r2SCAN predicts that Mg2Pd5Si in Pbam has an E above hull of 0.0 meV/atom, a cohesive energy per atom of 4.29 eV per atom, a density of states at the Fermi level of 0.21 per eV per atom, a Sommerfeld constant without mass enhancement of 3.92 mJ/(mol K²) and a mass per unit volume of 8.65 g/cm^3. r2SCAN gives yttrium palladium germanide (Y2PdGe3) in Fmmm an E above hull of 2 meV/atom, a cohesive energy per atom of 4.88 eV per atom, a density of states at the Fermi level of 0.44 per eV per atom, a Sommerfeld constant without mass enhancement of 6.18 mJ/(mol K²) and a mass per unit volume of 6.73 g/cm^3.